With HSE06 with spin–orbit coupling, we obtain for electrons in MgSiO3 (space group Pbcn) a maximum power factor per unit relaxation time (PF/τ) at 300 K of 2.8 ×10¹⁰ W/(m K² s), a maximum power factor per unit relaxation time (PF/τ) at 600 K of 7.6 ×10¹⁰ W/(m K² s) and a maximum power factor per unit relaxation time (PF/τ) at 900 K of 14 ×10¹⁰ W/(m K² s).
Calculations on free carriers (electrons) in SrZn(OH)4·H2O (space group P-1) with r2SCAN with spin–orbit coupling yield a maximum power factor per unit relaxation time (PF/τ) at 300 K of 2.8 ×10¹⁰ W/(m K² s), a maximum power factor per unit relaxation time (PF/τ) at 600 K of 7.9 ×10¹⁰ W/(m K² s) and a maximum power factor per unit relaxation time (PF/τ) at 900 K of 14 ×10¹⁰ W/(m K² s).
Calculations on free carriers (electrons) in Ca2 Mg1 O3 (space group P-3m1) with r2SCAN with spin–orbit coupling yield a maximum power factor per unit relaxation time (PF/τ) at 300 K of 13 ×10¹⁰ W/(m K² s), a maximum power factor per unit relaxation time (PF/τ) at 600 K of 34 ×10¹⁰ W/(m K² s) and a maximum power factor per unit relaxation time (PF/τ) at 900 K of 59 ×10¹⁰ W/(m K² s).
Calculations on holes in Hf1 Mg1 O3 (space group R3c) with HSE06 with spin–orbit coupling yield a maximum power factor per unit relaxation time (PF/τ) at 300 K of 19 ×10¹⁰ W/(m K² s), a maximum power factor per unit relaxation time (PF/τ) at 600 K of 32 ×10¹⁰ W/(m K² s) and a maximum power factor per unit relaxation time (PF/τ) at 900 K of 34 ×10¹⁰ W/(m K² s).
Calculations on free carriers (electrons) in Au1 Ge1 Y1 (space group P6_3mc) with r2SCAN with spin–orbit coupling (remark: The undoped crystal's own electrons and holes change the coefficient by 10 μV/K or more up to 10²¹ per cm³ at 300 K, up to 10²¹ at 600 K and up to 10²¹ at 900 K, and the second set's often at heavier doping and lower temperature too. Those values hang on the overlap, and on giving electrons and holes the same relaxation time. r2SCAN can close a real gap. HSE06 gives these bands no gap) yield a maximum power factor per unit relaxation time (PF/τ) at 300 K of 19 ×10¹⁰ W/(m K² s), a maximum power factor per unit relaxation time (PF/τ) at 600 K of 29 ×10¹⁰ W/(m K² s) and a maximum power factor per unit relaxation time (PF/τ) at 900 K of 25 ×10¹⁰ W/(m K² s).
With r2SCAN with spin–orbit coupling, we obtain for electrons in Bi2O2(SO3) (space group P1) a maximum power factor per unit relaxation time (PF/τ) at 300 K of 3.9 ×10¹⁰ W/(m K² s), a maximum power factor per unit relaxation time (PF/τ) at 600 K of 11 ×10¹⁰ W/(m K² s) and a maximum power factor per unit relaxation time (PF/τ) at 900 K of 20 ×10¹⁰ W/(m K² s).
Calculations on holes in N1 O1 P1 (space group Cc) with r2SCAN with spin–orbit coupling yield a maximum power factor per unit relaxation time (PF/τ) for Seebeck magnitudes ≥ 100 μV/K at 300 K of 9.0 ×10¹⁰ W/(m K² s).
With r2SCAN with spin–orbit coupling, we obtain for holes in La1 O2 Y1 (space group R-3m) (remark: The undoped crystal's own electrons and holes change the coefficient by 10 μV/K or more up to 10²⁰ per cm³ at 300 K, up to 10²¹ at 600 K and up to 10²¹ at 900 K, and the second set's often at heavier doping and lower temperature too. Those values, of which some even have their sign reversed, hang on the overlap, and on giving electrons and holes the same relaxation time. r2SCAN can close a real gap. HSE06 gives these bands no gap) a maximum power factor per unit relaxation time (PF/τ) at 300 K of 9.5 ×10¹⁰ W/(m K² s), a maximum power factor per unit relaxation time (PF/τ) at 600 K of 14 ×10¹⁰ W/(m K² s) and a maximum power factor per unit relaxation time (PF/τ) at 900 K of 11 ×10¹⁰ W/(m K² s).
Calculations on holes in Mo1 O3 (space group P4/nmm) with r2SCAN with spin–orbit coupling (remark: The undoped crystal's own electrons and holes change the coefficient by 10 μV/K or more up to 10²⁰ per cm³ at 300 K, up to 10²⁰ at 600 K and up to 10²¹ at 900 K, and the second set's often at heavier doping and lower temperature too. Those values, of which some even have their sign reversed, hang on the gap, and on giving electrons and holes the same relaxation time. r2SCAN usually makes a gap too narrow. HSE06 gives these bands a gap of 0.82 eV) yield a maximum power factor per unit relaxation time (PF/τ) at 300 K of 14 ×10¹⁰ W/(m K² s), a maximum power factor per unit relaxation time (PF/τ) at 600 K of 25 ×10¹⁰ W/(m K² s) and a maximum power factor per unit relaxation time (PF/τ) at 900 K of 29 ×10¹⁰ W/(m K² s).
With HSE06 with spin–orbit coupling, we obtain for free carriers (electrons) in O3 W1 (space group Im-3) a maximum power factor per unit relaxation time (PF/τ) at 300 K of 22 ×10¹⁰ W/(m K² s), a maximum power factor per unit relaxation time (PF/τ) at 600 K of 59 ×10¹⁰ W/(m K² s) and a maximum power factor per unit relaxation time (PF/τ) at 900 K of 96 ×10¹⁰ W/(m K² s).
Calculations on electrons in La3BO3N2 (space group Pnma) with r2SCAN with spin–orbit coupling yield a maximum power factor per unit relaxation time (PF/τ) at 300 K of 3.5 ×10¹⁰ W/(m K² s), a maximum power factor per unit relaxation time (PF/τ) at 600 K of 10 ×10¹⁰ W/(m K² s) and a maximum power factor per unit relaxation time (PF/τ) at 900 K of 16 ×10¹⁰ W/(m K² s).
Calculations on free carriers (electrons) in argutite (GeO2) with r2SCAN with spin–orbit coupling yield a maximum power factor per unit relaxation time (PF/τ) at 300 K of 2.1 ×10¹⁰ W/(m K² s), a maximum power factor per unit relaxation time (PF/τ) at 600 K of 5.9 ×10¹⁰ W/(m K² s) and a maximum power factor per unit relaxation time (PF/τ) at 900 K of 11 ×10¹⁰ W/(m K² s).
With r2SCAN with spin–orbit coupling, we obtain for free carriers (electrons) in Ba1 O10 Sc2 Si3 (space group P2_1/m) (remark: The electrons are so heavy that they may hop rather than move in bands, which the calculation assumes) a maximum power factor per unit relaxation time (PF/τ) at 300 K of 6.7 ×10¹⁰ W/(m K² s) and a maximum power factor per unit relaxation time (PF/τ) at 600 K of 6.5 ×10¹⁰ W/(m K² s).
With HSE06 with spin–orbit coupling, we obtain for holes in K2 O6 Si2 Zn1 (space group C222_1) (remark: The holes are so heavy that they may hop rather than move in bands, which the calculation assumes) a maximum power factor per unit relaxation time (PF/τ) at 300 K of 9.8 ×10¹⁰ W/(m K² s), a maximum power factor per unit relaxation time (PF/τ) at 600 K of 11 ×10¹⁰ W/(m K² s) and a maximum power factor per unit relaxation time (PF/τ) at 900 K of 12 ×10¹⁰ W/(m K² s).
Calculations on free carriers (electrons) in ordered Mg0.5Hg0.5SnAs2 (space group I-4) with HSE06 with spin–orbit coupling yield a maximum power factor per unit relaxation time (PF/τ) for Seebeck magnitudes ≥ 100 μV/K at 900 K of 3.8 ×10¹⁰ W/(m K² s).
With HSE06 with spin–orbit coupling, we obtain for free carriers (electrons) in In1 Ir1 Ru1 Ti1 (space group F-43m) a maximum power factor per unit relaxation time (PF/τ) at 300 K of 46 ×10¹⁰ W/(m K² s), a maximum power factor per unit relaxation time (PF/τ) at 600 K of 83 ×10¹⁰ W/(m K² s) and a maximum power factor per unit relaxation time (PF/τ) at 900 K of 110 ×10¹⁰ W/(m K² s).
With r2SCAN with spin–orbit coupling, we obtain for electrons in NaBaScSi2O7 (space group P21/m) a maximum power factor per unit relaxation time (PF/τ) at 300 K of 4.5 ×10¹⁰ W/(m K² s), a maximum power factor per unit relaxation time (PF/τ) at 600 K of 10 ×10¹⁰ W/(m K² s) and a maximum power factor per unit relaxation time (PF/τ) at 900 K of 17 ×10¹⁰ W/(m K² s).
With HSE06 with spin–orbit coupling, we obtain for holes in InAlSnF6 (space group Cm) a maximum power factor per unit relaxation time (PF/τ) at 300 K of 18 ×10¹⁰ W/(m K² s), a maximum power factor per unit relaxation time (PF/τ) at 600 K of 19 ×10¹⁰ W/(m K² s) and a maximum power factor per unit relaxation time (PF/τ) at 900 K of 16 ×10¹⁰ W/(m K² s).
With HSE06 with spin–orbit coupling, we obtain for free carriers (electrons) in wurtzite InSb a maximum power factor per unit relaxation time (PF/τ) for Seebeck magnitudes ≥ 100 μV/K at 300 K of 0.46 ×10¹⁰ W/(m K² s) and a maximum power factor per unit relaxation time (PF/τ) for Seebeck magnitudes ≥ 100 μV/K at 600 K of 1.5 ×10¹⁰ W/(m K² s).
With HSE06 with spin–orbit coupling, we obtain for free carriers (electrons) in Ni1 Si64 (space group P-43m) a maximum power factor per unit relaxation time (PF/τ) for Seebeck magnitudes ≥ 100 μV/K at 300 K of 7.8 ×10¹⁰ W/(m K² s) and a maximum power factor per unit relaxation time (PF/τ) for Seebeck magnitudes ≥ 100 μV/K at 600 K of 26 ×10¹⁰ W/(m K² s).
Calculations on holes in F2 Ge1 (space group P2_12_12_1) with r2SCAN with spin–orbit coupling yield a maximum power factor per unit relaxation time (PF/τ) at 300 K of 6.6 ×10¹⁰ W/(m K² s), a maximum power factor per unit relaxation time (PF/τ) at 600 K of 17 ×10¹⁰ W/(m K² s) and a maximum power factor per unit relaxation time (PF/τ) at 900 K of 26 ×10¹⁰ W/(m K² s).
Calculations on holes in MgCN2 (space group P63/mmc) with HSE06 with spin–orbit coupling yield a maximum power factor per unit relaxation time (PF/τ) at 300 K of 14 ×10¹⁰ W/(m K² s), a maximum power factor per unit relaxation time (PF/τ) at 600 K of 39 ×10¹⁰ W/(m K² s) and a maximum power factor per unit relaxation time (PF/τ) at 900 K of 62 ×10¹⁰ W/(m K² s).
Calculations on holes in CsCl-type CsBr with r2SCAN with spin–orbit coupling yield a maximum power factor per unit relaxation time (PF/τ) at 300 K of 14 ×10¹⁰ W/(m K² s), a maximum power factor per unit relaxation time (PF/τ) at 600 K of 39 ×10¹⁰ W/(m K² s) and a maximum power factor per unit relaxation time (PF/τ) at 900 K of 51 ×10¹⁰ W/(m K² s).
Calculations on electrons in MgZn2S3 (space group Imm2) with r2SCAN with spin–orbit coupling yield a maximum power factor per unit relaxation time (PF/τ) at 300 K of 1.9 ×10¹⁰ W/(m K² s), a maximum power factor per unit relaxation time (PF/τ) at 600 K of 5.3 ×10¹⁰ W/(m K² s) and a maximum power factor per unit relaxation time (PF/τ) at 900 K of 9.6 ×10¹⁰ W/(m K² s).
With r2SCAN with spin–orbit coupling, we obtain for electrons in Sr2TaO3N (space group Cmcm) a maximum power factor per unit relaxation time (PF/τ) at 300 K of 9.5 ×10¹⁰ W/(m K² s), a maximum power factor per unit relaxation time (PF/τ) at 600 K of 18 ×10¹⁰ W/(m K² s) and a maximum power factor per unit relaxation time (PF/τ) at 900 K of 26 ×10¹⁰ W/(m K² s).
Calculations on holes in fergusonite SmNbO4 with r2SCAN with spin–orbit coupling yield a maximum power factor per unit relaxation time (PF/τ) at 300 K of 13 ×10¹⁰ W/(m K² s), a maximum power factor per unit relaxation time (PF/τ) at 600 K of 26 ×10¹⁰ W/(m K² s) and a maximum power factor per unit relaxation time (PF/τ) at 900 K of 32 ×10¹⁰ W/(m K² s).
With r2SCAN with spin–orbit coupling, we obtain for holes in high-temperature Ru2Ge3 (remark: The undoped crystal's own electrons and holes change the coefficient by 10 μV/K or more up to 10¹⁸ per cm³ at 600 K and up to 10¹⁹ at 900 K, and the second set's often at heavier doping and lower temperature too. Those values hang on the gap, and on giving electrons and holes the same relaxation time. HSE06 gives these bands a gap of 0.78 eV) a maximum power factor per unit relaxation time (PF/τ) for Seebeck magnitudes ≥ 100 μV/K at 300 K of 2.7 ×10¹⁰ W/(m K² s), a maximum power factor per unit relaxation time (PF/τ) for Seebeck magnitudes ≥ 100 μV/K at 600 K of 7.0 ×10¹⁰ W/(m K² s) and a maximum power factor per unit relaxation time (PF/τ) for Seebeck magnitudes ≥ 100 μV/K at 900 K of 13 ×10¹⁰ W/(m K² s).
Calculations on holes in Ca5GeSe6 (space group C2/m) with r2SCAN with spin–orbit coupling yield a maximum power factor per unit relaxation time (PF/τ) at 300 K of 11 ×10¹⁰ W/(m K² s), a maximum power factor per unit relaxation time (PF/τ) at 600 K of 19 ×10¹⁰ W/(m K² s) and a maximum power factor per unit relaxation time (PF/τ) at 900 K of 22 ×10¹⁰ W/(m K² s).
Calculations on holes in La1 Sn1 Zn1 (space group P6_3/mmc) with HSE06 with spin–orbit coupling yield a maximum power factor per unit relaxation time (PF/τ) at 600 K of 0.17 ×10¹⁰ W/(m K² s).
With r2SCAN with spin–orbit coupling, we obtain for free carriers (electrons) in pyrite-type GeN2 (space group Pa-3) a maximum power factor per unit relaxation time (PF/τ) at 300 K of 24 ×10¹⁰ W/(m K² s), a maximum power factor per unit relaxation time (PF/τ) at 600 K of 63 ×10¹⁰ W/(m K² s) and a maximum power factor per unit relaxation time (PF/τ) at 900 K of 100 ×10¹⁰ W/(m K² s).
Calculations on holes in NaBaBi (space group P-62m) with HSE06 with spin–orbit coupling yield a maximum power factor per unit relaxation time (PF/τ) at 300 K of 3.5 ×10¹⁰ W/(m K² s), a maximum power factor per unit relaxation time (PF/τ) at 600 K of 10 ×10¹⁰ W/(m K² s) and a maximum power factor per unit relaxation time (PF/τ) at 900 K of 17 ×10¹⁰ W/(m K² s).
With r2SCAN with spin–orbit coupling, we obtain for holes in In1 Sc1 Se2 (space group R3m) (remark: The undoped crystal's own electrons and holes change the coefficient by 10 μV/K or more up to 10¹⁹ per cm³ at 300 K, up to 10¹⁹ at 600 K and up to 10²⁰ at 900 K, and the second set's often at heavier doping and lower temperature too. Those values, of which some even have their sign reversed, hang on the gap, and on giving electrons and holes the same relaxation time. r2SCAN usually makes a gap too narrow. HSE06 gives these bands a gap of 0.36 eV) a maximum power factor per unit relaxation time (PF/τ) for Seebeck magnitudes ≥ 100 μV/K at 600 K of 5.3 ×10¹⁰ W/(m K² s).